DFT results

[r²SCAN+rVV10] orthorhombic CsCu2Br3 (No. 63): closest Cu–Br contact distance = 2.45 Å, closest Cs–Br contact distance = 3.61 Å
[r²SCAN] CsCl-type CaPd (No. 221): closest Ca–Pd contact distance = 3.03 Å
[r²SCAN] SrCa2Cu2Si2 (R-3m): closest Cu–Si contact distance = 2.49 Å, closest Ca–Si contact distance = 2.91 Å, closest Sr–Cu contact distance = 3.32 Å
[r²SCAN] cubic Li3GaN2 (No. 206): closest Ga–N contact distance = 1.95 Å, closest Li–N contact distance = 2.06 Å
[r²SCAN] cubic CdCo2Se4 (No. 227): closest Co–Se contact distance = 2.41 Å, closest Cd–Se contact distance = 2.59 Å
[r²SCAN] orthorhombic Y5PtGa2 (No. 55): closest Y–Pt contact distance = 2.83 Å, closest Y–Ga contact distance = 3.01 Å
[r²SCAN] tetragonal Li2SrBe4O6 (No. 130): closest Be–O contact distance = 1.60 Å, closest Li–O contact distance = 2.00 Å, closest Sr–O contact distance = 2.58 Å
[r²SCAN+rVV10] monoclinic C8H24Br2N4 (No. 14): closest H–N contact distance = 1.02 Å, closest C–H contact distance = 1.09 Å, closest H–Br contact distance = 2.30 Å
[r²SCAN+rVV10] CeCu2Se3 (P21/m): closest Cu–Se contact distance = 2.37 Å, closest Ce–Se contact distance = 2.77 Å
[r²SCAN] tetragonal FeRh4CuGa2 (No. 123): closest Fe–Rh contact distance = 2.58 Å, closest Rh–Cu contact distance = 2.58 Å, closest Rh–Ga contact distance = 2.58 Å
[r²SCAN] KZr(HPO4)(PO4) (P2/c): closest H–O contact distance = 1.04 Å, closest P–O contact distance = 1.52 Å, closest Zr–O contact distance = 2.03 Å, closest K–O contact distance = 2.78 Å
[r²SCAN] rhombohedral Ti3Al4C6 (No. 166): closest Al–C contact distance = 1.89 Å, closest Ti–C contact distance = 2.21 Å